crystal; method; remark; result
Ba3Sc–amorphous hafnium oxide interface; r²SCAN; "a learned potential made the glass; this method failed a lab check: effective work function on HfO₂"; Φm,eff 3.259 eV
crystalline Mo3NbN4–amorphous alumina interface; r²SCAN; "a learned potential made the glass; this method failed its lab check"; Φm,eff 3.572 eV
W3Nb–amorphous silica interface; r²SCAN; a learned potential made the glass; "Φm,eff 4.180 eV; Φm of the separated electrode 3.885 eV"
V3Ti–amorphous alumina interface; r²SCAN; "a learned potential made the glass; this method failed a lab check: effective work function on HfO₂"; Φm,eff 3.800 eV